Calculated properties

formula  symmetry  functional  result
Ba2MnSbO6  R-3m, #166  PBE+U  unit cell volume (hexagonal axes, Z = 6) 903.6 Å³; volume per atom 15.06 Å³
face-centered cubic Sc  -  DFT-PBE  unit cell volume (4 atoms) 98.90 Å³
Al2HfO5  Cmcm, #63  HSEsol  unit cell volume 346.9 Å³; number of formula units Z 4; volume per atom 10.84 Å³
LiAuSb  P42/mmc, #131  PET-OMat-S (machine-learned potential)  unit cell volume 136.8 Å³; number of atoms in the cell 6